Computed values

Ca2NiRh [R3m] / r2SCAN+rVV10 / energy above hull: 85 meV/atom / cohesive energy: 3.99 eV/atom / states at Fermi level: 0.95 per eV per atom / unenhanced Sommerfeld coefficient: 8.96 mJ/(mol K²) / density: 3.80 g/cm³
Pt4NiCo5 [Cmmm] / PBEsol+DMFT / electronic heat capacity coefficient γ: 250.8 mJ/(mol K²)
Li3Mn3Ti2O10 [P-1] / a learned potential, harmonic, at constant volume, without any electrons' part, on a structure that the potential relaxed and DFT didn't / harmonic heat capacity at 298 K by a learned potential: 331 J/(mol K)
CaMg2La [Fm-3m] / DFT (PBEsol) / lowest optical phonon at the zone centre (negative if imaginary): 140.2 cm⁻¹ / mean linear thermal expansion coefficient at 300 K: 15.44 10⁻⁶/K / mean Grüneisen parameter at 300 K: 1.096 / heat capacity at constant pressure at 300 K: 99.96 J/(mol K) / entropy at 298.15 K: 155.52 J/(mol K)
Y2AuAl6Ge4 [R-3m] / r2SCAN meta-GGA / energy above hull: 0.0 meV/atom / cohesive energy: 4.25 eV/atom / states at Fermi level: 0.22 per eV per atom / unenhanced Sommerfeld coefficient: 6.8 mJ/(mol K²) / density: 5.25 g/cm³ / formation energy with spin-orbit coupling: -0.513 eV/atom
Sc2Cu6Zn [P-3m1] / r2SCAN meta-GGA / energy above hull: 69 meV/atom / cohesive energy: 3.83 eV/atom / states at Fermi level: 0.49 per eV per atom / unenhanced Sommerfeld coefficient: 10.26 mJ/(mol K²) / density: 6.92 g/cm³
NbGeAs(100) [P4/nmm], film thickness 8.9 Å / PBEsol+DMFT / electronic heat capacity coefficient γ: 3.645 mJ/(mol K²)
infinite-layer CaCuO2, under +3.6% shear between [001] and [100] / PBEsol+DMFT / electronic heat capacity coefficient γ: 3.664 mJ/(mol K²)